Computed values

PbZn3STe3 [R3m] was studied in PBEsol (remark: without LO-TO splitting), where its ω_max(Γ) equals 272 cm-1. Sr3CuSb2O9 [C2/m] was studied in r2SCAN+U, where its largest on-site spin moment (sphere-integrated) equals 0.75 μB. Within r²SCAN, DyPdCu4 [F-43m] is found to have a rigidity modulus of 48 GPa and an elastic modulus of 129 GPa. Within r2SCAN+rVV10, the F-43m SiC(110)/Pm-3m KZnF3(100) interface is found to have a work of interfacial separation of 2.64 J m⁻², a closest atomic contact across the interface of 1.65 Å and an interface dipole potential step ΔV of 2.30 eV. Within HSE06, a (211) slab of HfZrO4 (hafnium zirconate) [I41md] (O termination above Zr, O, O and Zr, from the bulk band edges) is found to have a surface IP of 7.5 eV. Within r2SCAN+rVV10, Ra3In2Bi4 [C2/m] is found to have an absorption cross section per particle volume (C_abs/V) for a small sphere immersed in water, 400 to 700 nm of 12 μm²/μm³ and an absorption cross section per particle volume (C_abs/V) for a small sphere immersed in water, 700 to 1350 nm of 4.0 μm²/μm³. AlB2-type lutetium diboride was studied in HSE06+D3, where its formation energy equals -0.8 eV per atom. Within r2SCAN+rVV10 with HSE06 band edges, Al vacancy in Al2Te5 [C2/m] (remark: further charges may be stable) is found to have a zero-phonon energy for electron capture at a centre of charge -1 of 0.92 eV, a relaxation energy for electron capture in charge state -1 of 0.62 eV, an average phonon energy ⟨ħω⟩ for electron trapping at a defect of charge -1 of 14 meV, a HR factor S, lower limit (e⁻ capture, charge state -1) of 46.0 and a classical barrier for nonradiative electron capture in the -1 charge state of 0.04 eV. A configurationally random alloy of TaNb (Nb content 25%) [Im-3m] was studied in r²SCAN, where its average Ta–Ta nearest-neighbor distance equals 2.87 Å, its average nearest-neighbor distance d(Ta–Nb) equals 2.86 Å and its average Nb–Nb nearest-neighbor distance equals 2.84 Å. La3Ru4Ge4 [I-43m] was studied in r²SCAN, where its perceptual lightness L* equals 75, its CIELAB red-green coordinate a* equals 1, its color parameter b* equals 0.00 and its chroma C* equals 1. Within r²SCAN, Ca3SnS4 [P4/mmm] is found to have a hull distance of 34 meV atom⁻¹, a cohesive energy of 4.60 eV per atom, a density ρ of 3.23 g/cm^3 and a ΔH_f (incl. SOC) of -1.930 eV per atom. Within r2SCAN+U, KFe(SeO4)2 [C2/m] is found to have a mean-field ordering temperature of 33 K, a Curie–Weiss θ of -34 K, a bandwidth of the spin-wave dispersion of 3.5 meV and a spin-wave velocity along the fastest direction of 2.9 km s⁻¹. Within r²SCAN, BaYMg4 [F-43m] is found to have a reflectance trough wavelength of 560 nm and a reflectance R(λ_dip) of 39 %. Within HSE06, CaAuCuSi2 [F222] is found to have a cell volume per atom of 18 Å3/atom. Within LDA, CoNi3Si8 [Pm-3m] (-2.25% uniaxial strain parallel to [110]) is found to have a cell volume per atom of 12 Å3/atom. NaPu(SO4)2 [I-4] was studied in r²SCAN, where its site-resolved magnetic moment (Pu) equals 4.54 μB. BaBi6O4(PO4)4 [P-1] was studied in r²SCAN, where its elastic constant C45 equals 5.8 GPa, its elastic constant C46 equals 2.6 GPa and its elastic constant C56 equals 5.9 GPa. Within r²SCAN, Ca2Ir2Sn3 [C2/m] is found to have an average partial charge on calcium by Bader partitioning of 1.39 e, an average partial charge on iridium by Bader partitioning of -1.56 e and an average partial charge on tin by Bader partitioning of 0.11 e. Ba3Mg2Bi4 [C2/m] was studied in r2SCAN+rVV10 shifted to the HSE06 gap, where its real part of the refractive index at 589 nm with the electric field 17° off the a axis equals 3.29, its index of refraction for b-polarized light (589 nm) equals 3.65 and its refractive index n for 589 nm light polarised at 44° to the c axis equals 3.94. Fe3Al (triiron aluminide) [P4/mmm] was studied in r²SCAN, where its average partial charge on iron by Bader partitioning equals -0.45 e and its average partial charge on aluminum by Bader partitioning equals 1.34 e. Within r2SCAN+U, NH4Cu(HSeO3)2Cl [Pnma] is found to have a H–O nearest-neighbor distance of 1.01 Å, a N–H nearest-neighbor distance of 1.02 Å, a Se–O nearest-neighbor distance of 1.70 Å, a Cu–O nearest-neighbor distance of 1.95 Å and a H–Cl nearest-neighbor distance of 2.18 Å. Within r²SCAN, Gd3Pt [Pnma] is found to have a formation energy of -0.7 eV per atom. TaW [Cm] was studied in r²SCAN, where its transition temperature T_c calculated with μ* set to 0.10 equals 0.28 K and its transition temperature T_c calculated with μ* set to 0.16 equals 0.00 K. Within r²SCAN, Y6Ni2Ge [Immm] is found to have a worst-axis ρ_0λ of 35.2 ×10⁻¹⁶ Ω m² and a transport spin polarisation of 5 %. A germanium substitutional on aluminum in NbCo3Ni3Al [Amm2] (substituted fraction x = 1/4) was studied in r²SCAN, where its length of lattice vector a equals 4.148 Å, its cell length b equals 4.991 Å, its c lattice constant equals 8.999 Å, its mean dopant–neighbour distance over the 12 closest atoms equals 2.547 Å and its atomic volume change ΔΩ/Ω_0 equals 0.085 %. Within r2SCAN+rVV10, NaAg5Br8 [I-4] is found to have a bare Drude plasma energy of 1.70 eV, a minimum unscreened ħω_p over polarizations of 1.18 eV, a lowest plasmon energy of 1.52 eV, a width Δ(ħω) of the transparency band above the plasmon of 0.00 eV, a solar absorptance of an opaque sample of 77 % and a VLT (10 nm film) of 91 %. Within HSE06, Ba12FeSi3S20 [Pm] is found to have a theoretical E_gap of 1.0 eV. Within r²SCAN, K3NpO4(O2) [P21/c] is found to have a hole mass along the a-axis of 1.0 m_0 and a m_h* along b of 4.3 m_0. Fr2NaCuF6 [Fm-3m] was studied in r²SCAN, where its formation energy equals -2.5 eV per atom. HoHP4O12 [P21/c] was studied in r²SCAN, where its average volume of holmium atoms by Bader partitioning equals 13.1 Å³, its average volume of hydrogen atoms by Bader partitioning equals 1.4 Å³, its average volume of phosphorus atoms by Bader partitioning equals 2.9 Å³ and its average volume of oxygen atoms by Bader partitioning equals 16.7 Å³. Interstitial hydrogen in CaWO4 (calcium wolframate) [I41/a] (in the growth environment that most promotes this defect) was studied in r2SCAN with HSE06 band edges (remark: further charges may be stable), where its E_form (E_F at midgap) equals 1.04 eV. Ba6N3H2Br [C2/m] was studied in r²SCAN, where its density ρ equals 4.94 g/cm^3, its signed distance to the hull of all other phases (positive above) equals 42 meV atom⁻¹ and its cohesive energy equals 3.61 eV per atom.